Zr2Mo3C5 (space group P63/mmc, #194)
functional: r2SCAN
magnetic moment: 0.00 μB per atom